DFT results

| Crystal | Space group | Functional | Result |
|---|---|---|---|
| neodymium hydride oxide (NdHO) | P4/nmm | r2SCAN | shortest Nd–O distance 2.34 Å; shortest Nd–H distance 2.43 Å |
| Ca-Au-Sn compound CaAuSn₂ | Cmcm | r2SCAN | shortest Au–Sn distance 2.82 Å; shortest Ca–Au distance 3.14 Å |
| Y-Zn-Ga compound YZn₆Ga₆ | Immm | r2SCAN | minimum Ga–Ga interatomic distance 2.54 Å; shortest Zn–Ga distance 2.60 Å; minimum Zn–Zn interatomic distance 2.63 Å; shortest Y–Ga distance 3.07 Å |
| YVSbO₆ | Cc | r²SCAN+U | shortest V–O distance 1.89 Å; shortest Sb–O distance 1.96 Å; shortest Y–O distance 2.26 Å |
| scandium zirconium boride (Sc₂ZrB₆) | P6/mmm | r2SCAN | minimum B–B interatomic distance 1.82 Å; shortest Sc–B distance 2.53 Å; shortest Zr–B distance 2.54 Å |
| dipotassium terephthalate (C₈H₄K₂O₄) | P2₁/c | r²SCAN+rVV10 | shortest H–C distance 1.08 Å; shortest C–O distance 1.26 Å; minimum C–C interatomic distance 1.39 Å; shortest K–O distance 2.62 Å |
| GaAtBr | P1 | r²SCAN+rVV10 | shortest Ga–Br distance 2.32 Å; minimum Ga–Ga interatomic distance 2.42 Å; shortest Ga–At distance 2.61 Å |
| Mn-Pt-Zn compound MnPtZn₄ | Cmmm | r2SCAN | shortest Mn–Zn distance 2.68 Å; shortest Pt–Zn distance 2.70 Å; minimum Zn–Zn interatomic distance 2.70 Å |
| ordered K₀.₅Li₀.₅YTe₂ | Cmcm | r²SCAN+rVV10 | shortest Li–Te distance 2.67 Å; shortest Y–Te distance 3.07 Å; shortest K–Te distance 3.42 Å |
| Ir6InB5 | C2/m | r2SCAN | minimum B–B interatomic distance 1.80 Å; shortest Ir–B distance 2.07 Å; shortest In–B distance 2.65 Å |
| Tl₂Ba₃SrCu₂HgO₁₀ | I4mm | r2SCAN | shortest Cu–O distance 1.93 Å; shortest Hg–O distance 1.97 Å; shortest Tl–O distance 2.00 Å; shortest Sr–O distance 2.56 Å; shortest Ba–O distance 2.70 Å |
| Mg4PdPt | C2/m | r2SCAN | shortest Mg–Pt distance 2.71 Å; shortest Mg–Pd distance 2.73 Å |
| La-Pd-Pt compound LaPd₄Pt₂ | I4/mmm | r2SCAN | minimum Pt–Pt interatomic distance 2.68 Å; minimum Pd–Pd interatomic distance 2.77 Å; shortest La–Pd distance 2.82 Å |
| C₁₇H₁₆ClN₃O₂ | P1̄ | r²SCAN+rVV10 | shortest H–O distance 0.97 Å; shortest H–N distance 1.03 Å; shortest C–H distance 1.08 Å; shortest C–N distance 1.29 Å; shortest C–O distance 1.35 Å; minimum C–C interatomic distance 1.37 Å |
| Y-Ir-Pd compound Y₄IrPd₃ | Pmm2 | r2SCAN | shortest Y–Ir distance 2.80 Å; minimum Pd–Pd interatomic distance 2.84 Å; shortest Y–Pd distance 2.88 Å |
| C₁₅H₁₂N₂O | P2₁ | r²SCAN+rVV10 | shortest C–H distance 1.08 Å; shortest C–O distance 1.22 Å; shortest C–N distance 1.31 Å; minimum C–C interatomic distance 1.38 Å |